Calculated properties

With DFT-r2SCAN, we obtain for tetragonal Ca2Pt7ScSi3 [I-4m2] a unscreened plasma energy of free electrons of 3.02 eV, a least unscreened plasma energy over polarisations of 1.62 eV, a lowest plasmon of 13.96 eV, a plasmonic quality −ε1/ε2 at 633 nm of 0.02, a sunlight absorbed by an opaque piece of 42 % and a daylight through a 10 nm film of 21 %. Calculations on hexagonal Al3Ni2Y [P6/mmm] with DFT-r2SCAN yield a unscreened plasma energy of free electrons of 4.72 eV, a least unscreened plasma energy over polarisations of 4.43 eV, a lowest plasmon of 15.68 eV, a sunlight absorbed by an opaque piece of 44 %, a daylight through a 10 nm film of 30 % and a width of hyperbolic range of 0.00 eV.